{"compound": "LaBi8Fe7(BO3)16", "space_group": "P-1", "method": "r²SCAN+U", "mass per unit volume [g/cm3]": 5.86}
{"compound": "monoclinic Bi(SO3)F", "space_group": "No. 11", "method": "r²SCAN", "formation energy per atom [eV atom⁻¹]": -1.5}
{"compound": "triclinic CsTlFe2Br8", "space_group": "No. 2", "method": "r²SCAN+U+rVV10", "DOS effective mass md* of the conduction band [m_0]": 15, "effective density of states in the conduction band at 300 K [per cm³]": 1.4e+21, "splitting between the lowest CB and the next like-spin CB [eV]": 0.00, "mh* [m_0]": 3.7, "hole density-of-states effective mass [m_0]": 4.5, "valence band effective density of states Nv at 300 K [per cm³]": 2.4e+20}
{"compound": "hexagonal V5Si3N", "space_group": "No. 193", "system": "temperature: 300", "method": "r²SCAN", "remark": "without scattering by electrons; metallic, and in good metals electrons carry most of the heat; the lattice part leaves out scattering by electrons, so may be too high", "phonon thermal conductivity κph in the direction where it is highest, from the Boltzmann equation with r2SCAN at 300 K [W/(m·K)]": 21.19, "average lattice thermal conductivity κL at 300 K without isotope scattering (Boltzmann transport equation, r2SCAN) [W/(m·K)]": 17.75, "κL along a at 300 K (BTE, r2SCAN) [W/(m·K)]": 15.78, "κL along b at 300 K (r2SCAN, phonon BTE) [W/(m·K)]": 15.78, "c-axis κ_lat at 300 K from first-principles Boltzmann transport (r²SCAN) [W/(m·K)]": 21.19}
{"compound": "PtSb/Si (110) Schottky contact", "method": "r²SCAN", "interfacial energy [J/m^2]": 0.09}
{"compound": "ZnTe2", "space_group": "Pa-3", "system": "temperature: 600, bands: hse06, carriers: electrons, doping: 19", "method": "phonons at Γ and the response to a field (r²SCAN+rVV10)", "εs (AMSET input)": 29.3, "effective polar optical phonon energy ħω_po [meV]": 17}
{"compound": "orthorhombic Y2Rh2Zn", "space_group": "No. 71", "method": "r²SCAN", "C44 [GPa]": 19.2, "C55 [GPa]": 35.3, "C66 [GPa]": 41.2}
{"compound": "monoclinic C10H14N2O4Se", "space_group": "No. 4", "method": "r²SCAN+rVV10", "mean Bader charge on carbon atoms [e]": 0.50, "mean Bader charge on hydrogen atoms [e]": 0.17, "mean Bader charge on oxygen atoms [e]": -1.22, "mean Bader charge on nitrogen atoms [e]": -1.31, "mean Bader charge on selenium atoms [e]": 0.10}
{"compound": "hexagonal RbScS2", "space_group": "No. 194", "system": "on the lattice of CsScS2", "method": "HSE06+BSE", "EB of the lowest-lying direct exciton [eV]": 0.488, "optical gap (lowest bright exciton) [eV]": 2.975, "refractive index at λ = 589 nm from the Bethe–Salpeter equation": 2.595}
{"compound": "tetragonal oxygen", "space_group": "No. 136", "method": "rev-vdW-DF2", "maximum local spin moment [μ_B]": 0.812, "median energy of optical transitions [eV]": 13.63}
{"compound": "orthorhombic barium uranate", "space_group": "No. 57", "system": "at 300 K", "method": "r²SCAN", "median mean free path of heat carriers [nm]": 11, "median group velocity of heat-carrying phonons [km s⁻¹]": 2.2, "median relaxation time of heat-carrying phonons [ps]": 6.3}
{"compound": "NaMnSb", "space_group": "P4/nmm", "system": "at 300 K", "method": "r²SCAN", "lattice thermal conductivity (kL) [W/(m·K)]": 3.3, "κL (isotopically pure) [W/(m·K)]": 3.3, "lattice thermal conductivity at a grain size of 100 nm [W/(m·K)]": 2.3, "phonon thermal diffusivity Dph [mm²/s]": 2.1, "volumetric heat capacity at constant volume [MJ/(m³ K)]": 1.62, "mode-heat-capacity-weighted average anharmonic linewidth as a percentage of frequency": 1.6}
{"compound": "monoclinic Y3Pd2Zn4", "space_group": "No. 12", "method": "r²SCAN", "C46 [GPa]": -4.3}
{"compound": "tetragonal Ag2TeF6", "space_group": "No. 136", "method": "r²SCAN", "mean Bader charge on silver atoms [e]": 0.82, "mean Bader charge on tellurium atoms [e]": 2.75, "mean Bader charge on fluorine atoms [e]": -0.73}
{"compound": "orthorhombic AgCrSnS3", "space_group": "No. 63", "method": "r²SCAN", "C11 [GPa]": 104, "C12 [GPa]": 30.0, "C13 [GPa]": 27.7, "C22 [GPa]": 64.1, "C23 [GPa]": 62.5, "C33 [GPa]": 141}
{"compound": "CsTlY2S4", "space_group": "P-6m2", "system": "at 600 K", "method": "r²SCAN+rVV10", "median mean free path of heat carriers [nm]": 4.8, "median group velocity of heat-carrying phonons [km s⁻¹]": 2.2, "median relaxation time of heat-carrying phonons [ps]": 2.5}